[PET-OMat-S+D3(BJ) (machine-learned potential)] 2H-WSSe (#186), two-dimensional (2D) nanosheet, 3L: cleavage energy Ecl = 0.6 J m-2
[PBE+D3(BJ)] In2SeS (P63mc), sheet, 3 layers: cleavage energy Ecl = 0.3 J m-2
[PET-OMAD-S+D3(BJ) (machine-learned potential)] ordered Cd0.5Zn0.5Br2 (#12), two-dimensional (2D) nanosheet, number of layers: 1: cleavage energy Ecl = 0.3 J m-2
[PET-OMat-S+D3(BJ) (machine-learned potential)] CuTe2Cl (#14), two-dimensional (2D) nanosheet, 2L: cleavage energy Ecl = 0.5 J m-2
[r2SCAN+rVV10] HfSSe (#156), two-dimensional (2D) nanosheet, 3L: cleavage energy Ecl = 0.3 J m-2
[PBE+D3] BiSbTe3 (#12), two-dimensional (2D) nanosheet, number of layers: 1: cleavage energy Ecl = 0.4 J m-2
[PBE+D3(BJ)] ordered Mg0.5Zn0.5Cl2 (#12), two-dimensional (2D) nanosheet, 2L: cleavage energy Ecl = 0.2 J m-2
[r2SCAN+D3(BJ)] WSeTe (P63mc), sheet, 1 layer: cleavage energy Ecl = 0.5 J m-2
[rev-vdW-DF2] SbAsO4 (#11), two-dimensional (2D) nanosheet, number of layers: 1: cleavage energy Ecl = 0.4 J m-2
[PBE+D3(BJ)] 1T-HfSe2 (P-3m1), sheet, 1 layer: cleavage energy Ecl = 0.4 J m-2
[LDA] α-silver(II) fluoride (#61), two-dimensional (2D) nanosheet, number of layers: 1: cleavage energy Ecl = 0.6 J m-2
[PBE+D3(BJ)] Hf2Sn2Se3S5 (Cm), sheet, 2 layers: cleavage energy Ecl = 0.4 J m-2
[LDA] titanium disulfide (#194), two-dimensional (2D) nanosheet, number of layers: 1: cleavage energy Ecl = 0.3 J m-2
[optB88-vdW] ordered W0.5Mo0.5Te2 (#12), two-dimensional (2D) nanosheet, number of layers: 1: cleavage energy Ecl = 0.4 J m-2
[PBE+D3(BJ)] ZrSeTe (#160), two-dimensional (2D) nanosheet, 3L: cleavage energy Ecl = 0.4 J m-2
[rev-vdW-DF2] Sc2Ge2Se5 (#164), two-dimensional (2D) nanosheet, 2L: cleavage energy Ecl = 0.3 J m-2
[r2SCAN+D3(BJ)-ATM] 3R-WS2 (R3m), sheet, 4 layers: cleavage energy Ecl = 0.3 J m-2
[LDA] MoSeTe (#186), two-dimensional (2D) nanosheet, 4L: cleavage energy Ecl = 0.3 J m-2
[PET-OMAD-S+D3(BJ) (machine-learned potential)] InGaS2 (P-3m1), sheet, 2 layers: cleavage energy Ecl = 0.5 J m-2
[PBE+D3(BJ)] nickel bromide (#166), two-dimensional (2D) nanosheet, 4L: cleavage energy Ecl = 0.3 J m-2
[PET-OMat-S+D3(BJ) (machine-learned potential)] Sn3S2Se4 (Cm), sheet, 1 layer: cleavage energy Ecl = 0.3 J m-2
[PBE+D3(BJ)] gallium(II) sulfide (#166), two-dimensional (2D) nanosheet, 2L: cleavage energy Ecl = 0.3 J m-2
[r2SCAN+D3(BJ)] arsenic trioxide (#43), two-dimensional (2D) nanosheet, 2L: cleavage energy Ecl = 0.2 J m-2
[LDA] bismuth telluride (#166), two-dimensional (2D) nanosheet, 2L: cleavage energy Ecl = 0.3 J m-2
[PBE+D3(BJ)] Hf2TiS6 (#12), two-dimensional (2D) nanosheet, number of layers: 1: cleavage energy Ecl = 0.4 J m-2
[PET-OMat-S+D3(BJ) (machine-learned potential)] Ge5SiP6 (#8), two-dimensional (2D) nanosheet, 2L: cleavage energy Ecl = 0.4 J m-2
[PBE+D3(BJ)] BaSnF4 (P4/nmm), sheet, 2 layers: cleavage energy Ecl = 0.3 J m-2
[LDA] YGaSe3 (P3m1), sheet, 1 layer: cleavage energy Ecl = 0.3 J m-2
[LDA] TiPI (#156), two-dimensional (2D) nanosheet, 2L: cleavage energy Ecl = 0.4 J m-2
[PBE+D3(BJ)] BiSbSeTe2 (#160), two-dimensional (2D) nanosheet, 2L: cleavage energy Ecl = 0.5 J m-2
[PBE+D3(BJ)] Bi4Sb2Se3Te6 (#8), two-dimensional (2D) nanosheet, number of layers: 1: cleavage energy Ecl = 0.4 J m-2
[SevenNet-0+D3(BJ) (machine-learned potential)] InGa3Se2S2 (#6), two-dimensional (2D) nanosheet, number of layers: 1: cleavage energy Ecl = 0.3 J m-2